1. NiTh2B10 (No. 55): r2SCAN electric field gradient (EFG) V_zz at thorium nuclei 5.74 ×10²¹ V/m², EFG asymmetry parameter η at the Th site 0.74, magnitude of e²qQ/h at the Th site 432 MHz, maximum thorium nuclear quadrupole resonance (NQR) frequency 119 MHz, electric field gradient (EFG) V_zz at nickel nuclei 2.43 ×10²¹ V/m², EFG asymmetry parameter η at the Ni site 0.44
2. La5Ag2Zn (I4/mcm): r2SCAN 5d-projected local density of states at the Fermi level per eV per lanthanum atom 1.41, 4f-projected local density of states at the Fermi level per eV per lanthanum atom 0.14, 4d-projected local density of states at the Fermi level per eV per silver atom 0.088, 3d-projected local density of states at the Fermi level per eV per zinc atom 0.019
3. C10H14Br2ClN (No. 2): r2SCAN+rVV10 B/G ratio 2.70, longitudinal sound velocity v_L 3.02 km s⁻¹, speed of sound (transverse waves) 1.51 km s⁻¹, average elastic wave velocity v_m 1.69 km s⁻¹, θ_Debye 230 K, κ_L,min 0.70 W/(m K)
4. Ga2ZnSeSTe2 (No. 1), (100)-plane biaxial strain: -1%: PBEsol (remark: without LO-TO splitting) highest optical phonon frequency at Γ 320 cm-1
5. Al6YSr (No. 25): r2SCAN closest Al–Al contact distance 2.70 angstrom, closest Y–Al contact distance 3.13 angstrom, closest Sr–Al contact distance 3.21 angstrom
6. TiScSbO6 (No. 163), electrons as charge carriers: HSE06 + SOC thermoelectric power (TEP) at room temperature with doping of 1e+18 per cubic centimetre -664 μV K⁻¹, thermoelectric power (TEP) at room temperature with doping of 1e+19 per cubic centimetre -466 μV K⁻¹, thermoelectric power (TEP) at room temperature with doping of 1e+20 per cubic centimetre -274 μV K⁻¹, thermoelectric power (TEP) at room temperature with doping of 1e+21 per cubic centimetre -124 μV K⁻¹
7. non-crystalline Hf0.92Si0.08O0.84N0.77: r2SCAN (remark: a learned potential made the glass) static dielectric constant 24.486
8. GaHgAsS (No. 31): r2SCAN+rVV10 net spin moment 0.00 μB/atom
9. Li2PbCdF8 (Cmmm): r2SCAN Pb 6s orbital occupancy per atom 0.8, centre of gravity of the occupied Pb 6s states with respect to the top of the valence band -7.09 eV, Pb 6p orbital occupancy per atom 0.7, centre of gravity of the occupied Pb 6p states with respect to the top of the valence band -3.79 eV, Cd 4d orbital occupancy per atom 9.9, centre of gravity of the occupied Cd 4d states with respect to the top of the valence band -5.03 eV
10. half-Heusler PtTmSb: HSE12 (remark: doubtful: the run may have ended in a false, metastable or unconverged electronic or spin state) net spin moment 0.65 μB/atom
11. Mn2FeAl3 (P4/mmm): MACE-MPA-0 (machine-learned potential) lowest zone-center optical phonon frequency (negative if imaginary) 140.7 cm-1
12. Pt3TeS2Se3 (No. 8), uniaxially strained by -1% along [010]: r2SCAN+D3(BJ) lowest zone-center optical phonon frequency (negative if imaginary) 67.45 cm-1
13. C9H14Br4 (No. 2): r2SCAN+rVV10 average Bader volume per C atom 7.8 Å³, average Bader volume per H atom 6.2 Å³, average Bader volume per Br atom 33.8 Å³
14. Ca4Mn2O7 (Cmce): r2SCAN+U hydrostatic pressure coefficient of the energy gap -1.1 meV/GPa, theoretical derivative of the band gap with respect to ln V 0.13 eV, theoretical derivative of the smallest direct gap with respect to ln V -0.39 eV, d(log moment)/d(log volume) 0.28, bulk modulus −V(∂P/∂V) 113 GPa
15. GaZn2AgSe4 (No. 121), uniaxially strained by +2.4% along [110]: r2SCAN+D4 V/N 23.6 Å³ per atom
16. InAl5P3Sb3 (P3m1), neutral Sb vacancy (site 1 of 3), 48-atom cell: SCAN (remark: doubtful) net spin magnetization integrated over the cell 1 Bohr magnetons
17. Tl2Cs5Br12 (No. 2): r2SCAN+rVV10 total spin magnetic moment with spin-orbit coupling 0.99 μB per formula unit
18. RhNi6W (No. 139): r2SCAN Fermi-level density of states 1.01 per eV per atom
19. TiN(100) covered by PtGe2(010): r2SCAN+rVV10 work of separation 1.33 J/m2, shortest nearest-neighbour distance across the interface 2.04 angstrom, work function difference (PtGe2 minus TiN) 1.86 eV
20. TaNa2FrSe4 (No. 121): r2SCAN+rVV10 electric field gradient (EFG) V_zz at tantalum nuclei -4.40 ×10²¹ V/m², EFG asymmetry parameter η at the Ta site 0.00, magnitude of e²qQ/h at the Ta site 338 MHz, maximum tantalum nuclear quadrupole resonance (NQR) frequency 72.3 MHz, electric field gradient (EFG) V_zz at selenium nuclei -1.51 ×10²¹ V/m², EFG asymmetry parameter η at the Se site 0.74
21. La4In3Ge (Pmm2): r2SCAN G-modulus 28.2 GPa, Young's modulus (Y) 71.8 GPa, Poisson ratio 0.27, ρ_calc 6.39 g cm⁻³, bulk modulus −V(∂P/∂V) 52.5 GPa, A_U 0.68
22. Zn2Mg2SrBaN4 (No. 38): r2SCAN ΔH_f -0.32 eV per atom
23. AuBa2 (No. 164), under +3% shear between [11-20] and [0001]: PET-OMat-S (machine-learned potential) E_strained − E_unstrained -1.314 meV per atom, shear component of the stress tensor -0.026 GPa
24. D019 AlTi3, Rh_{Ti}, 1 out of 18: MS-B86bl theoretical HOMO-LUMO energy gap ΔE_HL 0.000 eV